Calculated properties

ThCo$_2$La$_2$CaO$_8$ (P4/mmm, #123) by HSE06 → magnetic moment 0.00 μB/formula unit
FeCrSe2 (P-3m1) by r2SCAN → magnetic moment 0.00 μB/formula unit
cubic indium phosphide (F-43m, #216) by r2SCAN → magnetic moment per formula unit 0.00 μB
cobalt niobium oxide CoNbO$_3$ (R-3, #148) by r2SCAN (remark: not the ground state) → magnetic moment 2.0 μB/formula unit
cubic cesium manganese chloride by LDA+U → total spin moment 0.00 μB per formula unit
Pb3Ta4O13 (R3m) by r2SCAN → net magnetic moment 0.00 μB per formula unit
intermetallic MgCoPt$_2$ (I4/mmm, #139) by r2SCAN → net magnetic moment 2.35 μB/formula unit
SnMnSrBaO$_6$ (P3m1, #156) by PBEsol+U (remark: another spin order may be lower) → total magnetic moment 3.0 μB/formula unit